DFT-r2SCAN predicts that RbAm(NH<sub>2</sub>)<sub>3</sub> (No. 15) has a Fermi-level density of states of 0.090 per eV per atom.
DFT-r2SCAN gives Ba<sub>2</sub>Mg<sub>9</sub>In<sub>3</sub> (No. 15) a Fermi-level density of states of 0.32 per eV per atom.
DFT-r2SCAN predicts that ordered BaIn<sub>0.5</sub>Al<sub>0.5</sub> (No. 44) has a Fermi-level density of states of 0.66 per eV per atom.
DFT-r2SCAN predicts that Sr<sub>2</sub>Rh<sub>3</sub>Sn<sub>4</sub> (No. 69) has a Fermi-level density of states of 0.45 per eV per atom.
DFT-r2SCAN gives Y<sub>2</sub>PdAu<sub>3</sub> (No. 25) a Fermi-level density of states of 0.52 per eV per atom.
DFT-r2SCAN predicts that MgPd3B (Cc) has a Fermi-level density of states of 0.21 per eV per atom.
r²SCAN+rVV10 predicts that Ba<sub>3</sub>Pd<sub>4</sub>Bi<sub>2</sub>Sb<sub>2</sub> (No. 164) has a Fermi-level density of states of 0.46 per eV per atom.
DFT-r2SCAN predicts that CaRuSn (P4/nmm) has a Fermi-level density of states of 0.30 per eV per atom.
r²SCAN+rVV10 predicts that AuSn4As3 (R3m) has a Fermi-level density of states of 0.23 per eV per atom.
DFT-r2SCAN predicts that BaSn<sub>4</sub> (No. 63) has a Fermi-level density of states of 0.49 per eV per atom.
DFT-r2SCAN gives Mn2NiCuSb2 (R3m) a Fermi-level density of states of 0.17 per eV per atom.
DFT-r2SCAN gives Ti<sub>4</sub>MoN<sub>4</sub> (No. 87) a Fermi-level density of states of 0.29 per eV per atom.
DFT-r2SCAN predicts that Hf<sub>2</sub>Ta<sub>3</sub>Ru (No. 194) has a Fermi-level density of states of 0.39 per eV per atom.
DFT-r2SCAN gives Mg11Cu4Zn9 (Cmmm) a Fermi-level density of states of 0.29 per eV per atom.
DFT-r2SCAN predicts that Sc3Pt2Si3 (Cmcm) has a Fermi-level density of states of 0.30 per eV per atom.
DFT-r2SCAN predicts that MnPt<sub>2</sub>Sn<sub>4</sub> (No. 166) has a Fermi-level density of states of 0.23 per eV per atom.
DFT-r2SCAN predicts that Sr<sub>3</sub>Au<sub>4</sub>Zn<sub>2</sub>Al<sub>2</sub> (No. 164) has a Fermi-level density of states of 0.52 per eV per atom.
DFT-r2SCAN predicts that La<sub>2</sub>NiIrZn<sub>4</sub> (No. 38) has a Fermi-level density of states of 0.46 per eV per atom.
DFT-r2SCAN predicts that Hf<sub>3</sub>Ru<sub>3</sub>GeAs<sub>2</sub> (No. 189) has a Fermi-level density of states of 0.45 per eV per atom.
DFT-r2SCAN gives La<sub>8</sub>IrIn<sub>2</sub> (No. 12) a Fermi-level density of states of 0.95 per eV per atom.
DFT-r2SCAN predicts that Ni<sub>2</sub>Bi<sub>3</sub>Te (No. 12) has a Fermi-level density of states of 0.38 per eV per atom.
DFT-r2SCAN gives ZrPtSi (No. 62) a Fermi-level density of states of 0.085 per eV per atom.
DFT-r2SCAN predicts that HfZrBi (No. 107) has a Fermi-level density of states of 0.59 per eV per atom.
DFT-r2SCAN gives Y<sub>5</sub>Fe<sub>2</sub>Bi (No. 140) a Fermi-level density of states of 0.42 per eV per atom.
DFT-r2SCAN predicts that Y<sub>5</sub>Ir<sub>4</sub>Sn (No. 123) has a Fermi-level density of states of 0.32 per eV per atom.
DFT-r2SCAN predicts that Sr<sub>2</sub>MnRh<sub>3</sub>Ge<sub>4</sub> (No. 115) has a Fermi-level density of states of 0.66 per eV per atom.
DFT-r2SCAN predicts that Pd<sub>7</sub>AuSe<sub>2</sub> (No. 139) has a Fermi-level density of states of 0.76 per eV per atom.
DFT-r2SCAN gives AgZnSn (No. 12) a Fermi-level density of states of 0.29 per eV per atom.
DFT-r2SCAN gives ScNb4Mn5 (P4/mmm) a Fermi-level density of states of 0.66 per eV per atom.
DFT-r2SCAN gives BaGaGe (No. 187) a Fermi-level density of states of 0.42 per eV per atom.
DFT-r2SCAN gives Pt12Sn3Bi (P4/mmm) a Fermi-level density of states of 0.27 per eV per atom.
r²SCAN+rVV10 predicts that BaPtBi3 (Pmn21) has a Fermi-level density of states of 0.45 per eV per atom.